Task: estimate the RPBE result for the (100) surface of MgMn3Au2Te12 (space group P2/m).
Answer: energy of hydrogen adsorption with the revised Perdew–Burke–Ernzerhof (RPBE) functional 0.26 eV, E_ads of CO (RPBE) -0.01 eV and RPBE adsorption energy of H relative to that of CO 0.27 eV